| Formula | Space group | Theory | Result |
|---|---|---|---|
| Cs2AuBr7 | I4/mmm | r2SCAN+rVV10 | mean Bader charge (Cs) 0.88 e; mean Bader charge (Au) 0.50 e; mean Bader charge (Br) -0.32 e |
| Ce3PdS6 | Cmc2_1 | r²SCAN | mean Bader charge (Ce) 1.94 e; mean Bader charge (Pd) 0.21 e; mean Bader charge (S) -1.01 e |
| RbCrVS3 | P2_1/m | r²SCAN | mean Bader charge (Rb) 0.83 e; mean Bader charge (Cr) 1.16 e; mean Bader charge (V) 1.40 e; mean Bader charge (S) -1.13 e |
| C12H11Cl2N5O2 | P-1 | r2SCAN+rVV10 | mean Bader charge (C) 0.49 e; mean Bader charge (H) 0.13 e; mean Bader charge (O) -1.03 e; mean Bader charge (N) -0.97 e; mean Bader charge (Cl) -0.21 e |
| Y2Mn3Al | R-3m | r²SCAN | mean Bader charge (Y) 1.42 e; mean Bader charge (Mn) -0.72 e; mean Bader charge (Al) -0.68 e |
| LiRhAl2 | Fm-3m | r²SCAN | mean Bader charge (Li) 0.83 e; mean Bader charge (Rh) -3.86 e; mean Bader charge (Al) 1.52 e |
| Hf6CuZn5 | Immm | r²SCAN | mean Bader charge (Hf) 1.11 e; mean Bader charge (Cu) -1.17 e; mean Bader charge (Zn) -1.09 e |
| CoPd3Te8 | C2/m | r2SCAN+rVV10 | mean Bader charge (Co) 0.15 e; mean Bader charge (Pd) -0.17 e; mean Bader charge (Te) 0.05 e |
| Gd3AcV4O16 | C222 | r²SCAN | mean Bader charge (Gd) 2.26 e; mean Bader charge (Ac) 2.37 e; mean Bader charge (V) 2.26 e; mean Bader charge (O) -1.14 e |
| Sc3Pt12Al | P4/mmm | r²SCAN | mean Bader charge (Sc) 1.72 e; mean Bader charge (Pt) -0.61 e; mean Bader charge (Al) 2.13 e |
| LaAu2Zn4 | Cmmm | r²SCAN | mean Bader charge (La) 1.70 e; mean Bader charge (Au) -1.09 e; mean Bader charge (Zn) 0.12 e |
| Zr4FeRh | I422 | r²SCAN | mean Bader charge (Zr) 0.83 e; mean Bader charge (Fe) -1.26 e; mean Bader charge (Rh) -2.05 e |
| Rb4AgF5 | I4 | r²SCAN | mean Bader charge (Rb) 0.88 e; mean Bader charge (Ag) 0.72 e; mean Bader charge (F) -0.85 e |
| Mg5GeBr12 | C2/m | r2SCAN+rVV10 | mean Bader charge (Mg) 1.71 e; mean Bader charge (Ge) 1.00 e; mean Bader charge (Br) -0.80 e |
| Tm2Co2Al | Immm | r²SCAN | mean Bader charge (Tm) 1.38 e; mean Bader charge (Co) -1.61 e; mean Bader charge (Al) 0.45 e |
| K2RaSnTe4 | I-42m | r2SCAN+rVV10 | mean Bader charge (K) 0.79 e; mean Bader charge (Ra) 1.44 e; mean Bader charge (Sn) 0.76 e; mean Bader charge (Te) -0.95 e |
| Ba2PtRhN2 | Pmmm | r²SCAN | mean Bader charge (Ba) 1.36 e; mean Bader charge (Pt) -0.10 e; mean Bader charge (Rh) -0.15 e; mean Bader charge (N) -1.23 e |
| YIr3Si2 | Imma | r²SCAN | mean Bader charge (Y) 1.86 e; mean Bader charge (Ir) -1.39 e; mean Bader charge (Si) 1.15 e |
| K2PdF4 | C2/m | r²SCAN | mean Bader charge (K) 0.90 e; mean Bader charge (Pd) 1.06 e; mean Bader charge (F) -0.71 e |
| AgSb5 | Cmmm | r2SCAN+rVV10 | mean Bader charge (Ag) -0.02 e; mean Bader charge (Sb) 0.00 e |
| BaSrRh4Sn2 | P-6m2 | r²SCAN | mean Bader charge (Ba) 1.27 e; mean Bader charge (Sr) 1.41 e; mean Bader charge (Rh) -0.76 e; mean Bader charge (Sn) 0.18 e |
| La2AgZn3Al4 | P-4m2 | r²SCAN | mean Bader charge (La) 1.43 e; mean Bader charge (Ag) -1.47 e; mean Bader charge (Zn) -1.32 e; mean Bader charge (Al) 0.65 e |
| Ca6AsP2N | P21/c | r²SCAN | mean Bader charge (Ca) 1.40 e; mean Bader charge (As) -2.06 e; mean Bader charge (P) -2.13 e; mean Bader charge (N) -2.10 e |
| LiVSi2O6 clinopyroxene | C2/c | r2SCAN+U | mean Bader charge (Li) 0.92 e; mean Bader charge (V) 2.01 e; mean Bader charge (Si) 3.34 e; mean Bader charge (O) -1.60 e |
| C13H22SSi2 | P-1 | r2SCAN+rVV10 | mean Bader charge (Si) 2.96 e; mean Bader charge (C) -0.53 e; mean Bader charge (S) 0.13 e |
| Na2LiCrH6 | Fm-3m | r²SCAN | mean Bader charge (Na) 0.86 e; mean Bader charge (Li) 0.88 e; mean Bader charge (Cr) 1.22 e; mean Bader charge (H) -0.64 e |
| Ba6AsP2N | P2_1/c | r2SCAN+rVV10 | mean Bader charge (Ba) 1.25 e; mean Bader charge (As) -1.83 e; mean Bader charge (P) -1.89 e; mean Bader charge (N) -1.88 e |
| LuCo3P2 | Pmmn | r²SCAN | mean Bader charge (Lu) 1.69 e; mean Bader charge (Co) -0.01 e; mean Bader charge (P) -0.83 e |
| Fr3AmSb2O6 | P-3m1 | r²SCAN | mean Bader charge (Fr) 0.83 e; mean Bader charge (Am) 2.15 e; mean Bader charge (Sb) 1.69 e; mean Bader charge (O) -1.34 e |
| hexagonal P4O10 | R3c | r2SCAN+rVV10 | mean Bader charge (P) 3.83 e; mean Bader charge (O) -1.53 e |
| Cu2NiInS4 | I-42m | r²SCAN | mean Bader charge (Cu) 0.59 e; mean Bader charge (Ni) 0.74 e; mean Bader charge (In) 1.31 e; mean Bader charge (S) -0.81 e |
| Sc4ZnAl3 | R-3m | r²SCAN | mean Bader charge (Sc) 1.32 e; mean Bader charge (Zn) -1.22 e; mean Bader charge (Al) -1.36 e |